Simulation summary

rhombohedral In₇PAs₆ [No. 160]; DFT-PBEsol; unit cell volume (hexagonal axes, Z = 3): 1169 Å³
monoclinic BaAu₂SnBi [No. 11]; r²SCAN+rVV10; unit cell volume: 271.4 Å³; number of formula units Z: 2; volume per atom: 27.14 Å³